{"formula": "trigonal Ga2AlAsN2", "sg": "P3m1, no. 156", "xc": "r2SCAN meta-GGA", "density of states N(E) averaged over approximately E_F ± 0.2 eV [states/eV per atom]": 0.112}